DFT results

Within r2SCAN + SOC, mobile electrons in Y₄Ba₃O₉ [R32] is found to have a Seebeck coefficient at 300 K (doping 1e+18 per cm³) of -523 μV/K, a Seebeck coefficient at 300 K (doping 1e+19 per cm³) of -334 μV/K, a Seebeck coefficient at 300 K (doping 1e+20 per cm³) of -193 μV/K and a Seebeck coefficient at 300 K (doping 1e+21 per cm³) of -104 μV/K.
Holes in the valence band of BaMg₂P₂O₈ [R-3] was studied in r2SCAN + SOC, where its Seebeck coefficient at 300 K (doping 1e+18 per cm³) equals 715 μV/K, its Seebeck coefficient at 300 K (doping 1e+19 per cm³) equals 517 μV/K, its Seebeck coefficient at 300 K (doping 1e+20 per cm³) equals 324 μV/K and its Seebeck coefficient at 300 K (doping 1e+21 per cm³) equals 154 μV/K.
Within HSE06 + SOC, holes in the valence band of K2NiF4-type calcium orthogermanate is found to have a Seebeck coefficient at 300 K (doping 1e+18 per cm³) of 624 μV/K, a Seebeck coefficient at 300 K (doping 1e+19 per cm³) of 426 μV/K, a Seebeck coefficient at 300 K (doping 1e+20 per cm³) of 233 μV/K and a Seebeck coefficient at 300 K (doping 1e+21 per cm³) of 82 μV/K.
Holes in the valence band of C₈H₄N₄O₂Pb [C222₁] was studied in HSE06 + SOC (remark: The holes are so heavy that they may hop rather than move in bands, which the calculation assumes), where its Seebeck coefficient at 300 K (doping 1e+18 per cm³) equals 715 μV/K, its Seebeck coefficient at 300 K (doping 1e+19 per cm³) equals 516 μV/K, its Seebeck coefficient at 300 K (doping 1e+20 per cm³) equals 318 μV/K and its Seebeck coefficient at 300 K (doping 1e+21 per cm³) equals 120 μV/K.
Within r2SCAN + SOC, mobile electrons in scandium dihydrogen phosphate (Sc(H₂PO₄)₃) [R3c] (remark: The electrons are so heavy that they may hop rather than move in bands, which the calculation assumes) is found to have a Seebeck coefficient at 300 K (doping 1e+18 per cm³) of -761 μV/K, a Seebeck coefficient at 300 K (doping 1e+19 per cm³) of -563 μV/K, a Seebeck coefficient at 300 K (doping 1e+20 per cm³) of -365 μV/K and a Seebeck coefficient at 300 K (doping 1e+21 per cm³) of -169 μV/K.
Mobile electrons in SiSeS [C2/m] was studied in HSE06 + SOC, where its Seebeck coefficient at 300 K (doping 1e+18 per cm³) equals -530 μV/K, its Seebeck coefficient at 300 K (doping 1e+19 per cm³) equals -333 μV/K, its Seebeck coefficient at 300 K (doping 1e+20 per cm³) equals -146 μV/K and its Seebeck coefficient at 300 K (doping 1e+21 per cm³) equals -38 μV/K.
Within r2SCAN + SOC, holes in the valence band of 15R-silicon carbide is found to have a Seebeck coefficient at 300 K (doping 1e+18 per cm³) of 607 μV/K, a Seebeck coefficient at 300 K (doping 1e+19 per cm³) of 410 μV/K, a Seebeck coefficient at 300 K (doping 1e+20 per cm³) of 218 μV/K and a Seebeck coefficient at 300 K (doping 1e+21 per cm³) of 64 μV/K.
Within r2SCAN + SOC, holes in the valence band of BaAs₃ [C2/m] (remark: The undoped crystal's own electrons and holes change the coefficient by 10 μV/K or more up to 10²⁰ per cm³ at 300 K, up to 10²⁰ at 600 K and up to 10²⁰ at 900 K, and the second set's often at heavier doping and lower temperature too. Those values, of which some even have their sign reversed, hang on the overlap, and on giving electrons and holes the same relaxation time. r2SCAN can close a real gap) is found to have a Seebeck coefficient at 300 K (doping 1e+18 per cm³) of 5 μV/K, a Seebeck coefficient at 300 K (doping 1e+19 per cm³) of 8 μV/K, a Seebeck coefficient at 300 K (doping 1e+20 per cm³) of 28 μV/K and a Seebeck coefficient at 300 K (doping 1e+21 per cm³) of 10 μV/K.